Calculations on CrB-type YGe (+1.6% biaxial strain in (001), no Poisson relaxation) with DFT-r2SCAN yield a mean NN distance of 2.852 Å, a shortest Ge–neighbor distance in the first coordination shell of 2.706 Å and a longest center-to-vertex distance in the Ge coordination polyhedron of 3.261 Å.
Calculations on Hf5ZrO6 in P-6, #174 ([1-100], [0001] shear strain component = +4.5%) with DFT-r2SCAN yield a mean NN distance of 2.145 Å, a shortest Zr–neighbor distance in the first coordination shell of 2.216 Å and a longest center-to-vertex distance in the Zr coordination polyhedron of 2.314 Å.
With DFT-r2SCAN, we obtain for W3Si4(100) surface in I4/mmm, #139 (7.9 Å thick layer) a mean NN distance of 2.549 Å, an extent of the slab's atomic coordinates along the surface normal of 6.402 Å and a minimum interatomic distance of 2.505 Å.
With DFT-r2SCAN, we obtain for Nb5Pd in Cmmm, #65 (+2% biaxial strain in (010), no Poisson relaxation) a mean NN distance of 2.808 Å, a shortest Nb–neighbor distance in the first coordination shell of 2.784 Å and a longest center-to-vertex distance in the Nb coordination polyhedron of 3.387 Å.
With DFT-r2SCAN, we obtain for Hg3SSe2 in P3m1, #156 ([0001] axis strained by +2%, remaining dimensions unchanged) a mean NN distance of 2.650 Å, a shortest Se–neighbor distance in the first coordination shell of 2.682 Å and a longest center-to-vertex distance in the Se coordination polyhedron of 2.720 Å.
Calculations on V4Cr(10-11) surface in R-3m, #166 (10.3 Å thick layer) with DFT-r2SCAN yield a mean NN distance of 2.416 Å, an extent of the slab's atomic coordinates along the surface normal of 9.209 Å and a minimum interatomic distance of 2.278 Å.